Calculated properties

compound & symmetry & theory & result \\
\hline
ZnMg₂Cl₆ & P3̄1m, trigonal & r2SCAN+rVV10 & NN Zn–Cl separation 2.46 angstrom; NN Mg–Cl separation 2.50 angstrom \\
PaNaCsS₃ & P2₁/m, monoclinic & r2SCAN+rVV10 & NN Pa–S separation 2.64 angstrom; NN Na–S separation 2.77 angstrom; NN Cs–S separation 3.37 angstrom \\
ZnAg₂Mg₆ & Immm, orthorhombic & r2SCAN meta-GGA & NN Mg–Ag separation 2.67 angstrom; NN Ag–Zn separation 2.81 angstrom; NN Mg–Zn separation 2.83 angstrom \\
Ga₂NiMn & P4/mmm, tetragonal & r2SCAN meta-GGA & NN Ni–Ga separation 2.50 angstrom; NN Mn–Ga separation 2.67 angstrom \\
SnVNb & I4mm, tetragonal & r2SCAN meta-GGA & NN Nb–V separation 2.74 angstrom; NN Nb–Sn separation 2.86 angstrom \\
La2CuGe2 & C2/m & r2SCAN meta-GGA & NN Cu–Ge separation 2.47 angstrom; NN La–Ge separation 3.14 angstrom \\
AuNiMg₂ & P4/mmm, tetragonal & r2SCAN meta-GGA & NN Mg–Au separation 2.74 angstrom; NN Mg–Ni separation 2.74 angstrom \\
AlCo₂Zr₂ & P4/mbm, tetragonal & r2SCAN meta-GGA & shortest Co–Co distance 2.37 angstrom; NN Zr–Co separation 2.60 angstrom; NN Co–Al separation 2.81 angstrom \\
GaZnZr₄ & P4/mcc, tetragonal & r2SCAN meta-GGA & shortest Ga–Ga distance 2.60 angstrom; shortest Zn–Zn distance 2.60 angstrom; NN Zr–Ga separation 2.89 angstrom \\
In₂Ba₃Sb₄ & C2/c, monoclinic & r2SCAN+rVV10 & NN In–Sb separation 2.83 angstrom; NN Ba–Sb separation 3.40 angstrom \\
Mn₃Te₄ & C2/m, monoclinic & r2SCAN meta-GGA & NN Mn–Te separation 2.79 angstrom \\
CrSbSe₄ & C2/m, monoclinic & r2SCAN+rVV10 & NN Cr–Se separation 2.53 angstrom; NN Sb–Se separation 2.65 angstrom \\